- La8Ag2Au (C2/m): DFT (r2SCAN) EFG Vzz (Ag) 9.97 ×10²¹ V/m², η of the EFG at Ag 0.49